Simulation summary

Compound, Space group, lab value, Theory, Bulk modulus B0 [GPa]
technetium, "Fm-3m, #225", Tc (P63/mmc): bulk modulus 281 GPa, PBEsol, 330
Cu3AgBr4, Pm-3m, -, PET-OMAD-S (machine-learned potential), 66
MgZnSe2, R3m, -, PBEsol, 55
TbMg7, R-3m, -, PBE, 37
LaMg2Ge2, P-3m1, -, r²SCAN, 58
lithium hydride, "Fm-3m, #225", "bulk modulus 31.67 GPa (single crystal, 298 K, natural Li isotopes, adiabatic)", PBE, 36
AgAl3, "Pm-3m, #221", -, PBEsol, 92
ScIn2AlN4, "Cmmm, #65", -, LDA, 217